Computed values

r²SCAN run on Ga8P7Sb (I-42m), +1.6% biaxial strain in the (001) plane, other dimensions held finished: directional harmonic mean hole mass ⟨1/mh*⟩⁻¹ = 0.198 m_e, elastic strain energy = 5.895 meV atom⁻¹, average in-plane normal stress (+ tensile, − compressive) = 2.842 GPa
GGA-PBEsol run on orthorhombic magnesium cadmium selenide MgCd5Se6 (C222) finished: directional harmonic mean hole mass ⟨1/mh*⟩⁻¹ = 0.205 m_e
TASK run on K4OBrI (I4mm) (remark: doubtful) finished: directional harmonic mean hole mass ⟨1/mh*⟩⁻¹ = 2.094 m_e
r²SCAN run on orthorhombic ordered Ba0.5Sr0.5ZrO3 (Pmma), Pmma atomic arrangement with 67% mixed pairs (remark: doubtful) finished: directional harmonic mean hole mass ⟨1/mh*⟩⁻¹ = 4.375 m_e